First-principles data

According to r2SCAN meta-GGA, Ba2MoO5 (P212121) has a static dielectric constant κ of 23.7. At the r2SCAN with hybrid band edges level, an amorphous In$_{0.8}$La$_{0.2}$O$_{1.5}$ gate dielectric on 4H-SiC (remark: a learned potential made the glass; this method failed a lab check: barrier for electrons) shows a ΔE$_c$ (In$_{0.8}$La$_{0.2}$O$_{1.5}$ relative to 4H-SiC) of -2.093 eV.